monoclinic I4 Li1 Na1 Tl2 [No. 10] | r2SCAN shifted to the HSE06 gap with spin–orbit coupling | refractive index at long wavelengths 2.23 | electronic permittivity 4.97 | refractive index at 589 nm 2.38 | birefringence at long wavelengths 0.120 | birefringence at 589 nm 0.158 | onset of direct absorption at 1 per μm 3.18 eV
monoclinic Cu2 Fe2 O6 Te1 [No. 12] | r2SCAN meta-GGA | magnetic moment 0.73 μB/atom
cubic Cd3 Mg1 O4 [No. 215] | r2SCAN meta-GGA | bulk over shear modulus 4.99 | longitudinal sound speed 4.90 km/s | transverse sound speed 1.95 km/s | mean sound speed 2.21 km/s | Debye temperature 266 K | minimum lattice thermal conductivity 0.80 W/(m K)
trigonal Pb1 Sn2 Te3 [No. 164] | r2SCAN meta-GGA | volume 33.2 Å³/atom